Computed values

compound & space group & theory & result \\
\hline
AtBiNiO6 & P-31c, #163 & r2SCAN+U & zz component of the Bi electric-field-gradient tensor in its principal axis system -7.28 ×10²¹ V/m²; η_Q(Bi) 0.01; Bi quadrupolar coupling magnitude 74.3 MHz; highest pure quadrupole resonance frequency of bismuth 12.4 MHz; zz component of the Ni electric-field-gradient tensor in its principal axis system 0.27 ×10²¹ V/m²; η_Q(Ni) 0.11 \\
Al3Nb2Ni & R-3m, #166 & DFT-HSE06 & minimum optical phonon frequency ω_min at the Γ point (imaginary modes negative) 134.0 cm^-1 \\